Simulation summary

| Compound | Symmetry | Theory | Λ at κ_cum/κ_L = 0.5 (r2SCAN phonon BTE, 300 K) [nm] | Four-phonon contribution to the total scattering rate of heat-carrying phonons at room temperature (BTE, r2SCAN) [%] |
|---|---|---|---|---|
| Gd3BiO3 | C2/m | r2SCAN | 26.7 | 9.5 |